Computed values

Compound; Space group; Method; Bandwidth of hyperbolic dispersion [eV]; Mean interband ε″ (800–2500 nm)
Zr2CoNi; P-1, No. 2; DFT (r2SCAN); 0.00; 42
Ca2Rh3GaSi4; P-4m2, No. 115; DFT (r2SCAN); 0.00; 39